{"compound": "Ca6K2Si4O15", "space_group": "P2/c", "method": "r2SCAN meta-GGA", "cell volume V [Å³]": 702.0, "number of formula units Z": 2}
{"compound": "GaMn2Cr", "space_group": "Fm-3m", "method": "PET-OMat-S (machine-learned potential)", "cell volume V [Å³]": 190.2, "number of formula units Z": 4}
{"compound": "Ga3Ni2Ru", "space_group": "P4/mmm", "method": "r2SCAN meta-GGA", "cell volume V (6 atoms) [Å³]": 75.05}
{"compound": "HfMn2Se4", "space_group": "Cmmm", "method": "r²SCAN+rVV10", "cell volume V [Å³]": 311.8, "number of formula units Z": 2}